compound  space group  case  method  remark  highest optical phonon frequency at Γ [cm-1]
tetragonal NaSbW2O8  I-4  -  DFT-HSE06  without LO-TO splitting  932
monoclinic silver tellurite (Ag2TeO3)  P21/c  -  DFT-r2SCAN  without LO-TO splitting  701
orthorhombic NbVO4  Cmm2  -  r²SCAN+U  without LO-TO splitting  796
hexagonal boron triiodide (BI3)  P63/m  at p = 4 GPa  rVV10  without LO-TO splitting  673
RbC  P-62m  on the lattice of CsC  DFT-r2SCAN  without LO-TO splitting  1851
Ag4SnF10  I4/m  -  DFT-r2SCAN  has imaginary modes; without LO-TO splitting  496
orthorhombic RbLi2F3  Immm  -  DFT-HSE06  without LO-TO splitting  457
In2AlP2As  P3m1  -  PET-MAD-S 1.6 (machine-learned potential)  without LO-TO splitting  421
monoclinic BaAs2O6  C2/c  -  DFT-r2SCAN  without LO-TO splitting  925
trigonal tantalum hemicarbide (Ta2C)  P-31m  -  DFT-PBEsol  without LO-TO splitting  698
trigonal HfSeTe  P3m1  -  r²SCAN+rVV10  without LO-TO splitting  204
orthorhombic hafnium diselenide (HfSe2)  Pca21  -  PBEsol0  without LO-TO splitting  243
trigonal Ga4Al2As5Sb  P3m1  -  DFT-r2SCAN  without LO-TO splitting  382
montroydite (mercuric oxide)  -  -0.75% [100] uniaxial strain  r²SCAN+D3(BJ)  without LO-TO splitting  578
tetragonal MoPtNi2  I4/mmm  -  PET-OMat-S (machine-learned potential)  without LO-TO splitting  224
cubic HfCuRhIn  F-43m  -  DFT-HSE06  without LO-TO splitting  167
orthorhombic Hg2Zn3S4Se  Imm2  -  Stillinger-Weber (force field)  without LO-TO splitting  446
trigonal NbWSSe3  P3m1  -  GFN1-xTB (tight binding)  doubtful: it relaxed to a cell whose proportions differ from the given one's by over 8%; without LO-TO splitting  329
AuInSTe  Cc  -  DFT-PBEsol  without LO-TO splitting  352
B2 cobalt aluminide  Pm-3m  -  DFT-PBEsol  without LO-TO splitting  340
tetragonal V3S2  I4/mmm  -  HSE06+D3(BJ)  without LO-TO splitting  439
rhombohedral InGa4Al2N7  R3m  -  SevenNet-0 (machine-learned potential)  without LO-TO splitting  745
monoclinic BaAl2GeO6  C2/c  -  DFT-r2SCAN  has imaginary modes; without LO-TO splitting  921
tetragonal Fe3CoMn2  P4/mmm  -  DFT-PBEsol  doubtful; without LO-TO splitting  280